Computed values

DFT-r2SCAN run on Os2Sr2O7 in Fd-3m finished: net moment per formula unit = 0.00 μB
DFT-r2SCAN run on PtSiO4 in R-3m finished: total spin moment = 0.00 μB per formula unit
OFR2 run on Sr2Ni4Si3 in I-4m2 (remark: another spin order may be lower) finished: total spin moment per formula unit = 0.90 μB
PBEsol+SOC run on PtNiRu2O8 in Immm (remark: another spin order may be lower) finished: total spin moment per formula unit = 1.28 μB
DFT-PBEsol run on BaAg2IrF8 in P2/m (remark: other calculations of this phase find no net moment) finished: magnetic moment per formula unit = 0.99 μB
DFT-r2SCAN run on FeSbTe in P21/c finished: total spin moment per formula unit = 0.00 μB
DFT (LDA) run on VWS2Te2 in P-6m2 (remark: another spin order may be lower) finished: net magnetic moment = 0.91 μB per formula unit
DFT-r2SCAN run on Sn2Co3Cr2 in R3m (remark: doubtful; another spin order may be lower) finished: net magnetic moment = 5.43 μB per formula unit
r2SCAN+rVV10 run on WHfK4P4 in I222 finished: net magnetic moment = 0.00 μB/formula unit
r2SCAN+rVV10 run on Bi4Pb6Ca5Te18 in C2/m finished: net moment per formula unit = 0.00 μB
r2SCAN+rVV10 run on alpha-Li2O finished: total magnetic moment per formula unit = 0.00 μB
DFT-HSE06 run on W10V2O33 in P-1 (remark: the magnetic order is undecided) finished: magnetic moment = 0.00 μB/formula unit
r2SCAN+rVV10 run on TaTiSrKO6 in P4mm finished: net moment per formula unit = 0.00 μB
DFT-r2SCAN run on Cd4MgO5 in I-4 finished: magnetic moment per formula unit = 0.00 μB
DFT-r2SCAN run on MoFe5Ge2 in P-4m2 (remark: another spin order may be lower) finished: M_tot per f.u. = 13.12 μB
optB88-vdW run on Sr2C13O2 in P321 finished: total magnetic moment = 0.00 μB/formula unit